Simulation summary

* lithium strontium antimonide (LiSrSb) [Pnma, #62]: r2SCAN+rVV10 shear modulus 29 GPa, Young's modulus 70 GPa
* YFe2Ga [Pmma]: r2SCAN meta-GGA shear modulus 54.8 GPa, Young's modulus 136 GPa, Poisson ratio 0.24, density 6.55 g/cm³, hydrostatic bulk modulus 88.6 GPa, universal anisotropy index 0.40
* intermetallic Ta2Nb5W [I4/mmm, #139]: r2SCAN meta-GGA shear modulus 41.0 GPa, Young's modulus 115 GPa, Poisson ratio 0.40, density 11.8 g/cm³, hydrostatic bulk modulus 197 GPa, universal anisotropy index 0.75
* strontium palladium tin oxide (Sr2PdSn2O8) [C2/m, #12]: r2SCAN meta-GGA shear modulus 45.1 GPa, Young's modulus 119 GPa, Poisson ratio 0.32, density 5.70 g/cm³, hydrostatic bulk modulus 111 GPa, universal anisotropy index 0.79